When SrHI$_{3}$O$_{9}$ [P2$_{1}$/c] is calculated with vdW-DF2, the cell volume V (Z = 4) is 912.8 Å³.